Simulation summary

With HSE06, we obtain for triclinic Al2W2S5O3 (P1) a unit-cell volume of 197.6 Å³, a number of atoms in the cell of 12 and a volume per atom of 16.46 Å³.
With r2SCAN, we obtain for hexagonal Cr4SiN3 (P6_3/mmc) (remark: not the ground state) a unit-cell volume (Z = 2) of 160.2 Å³.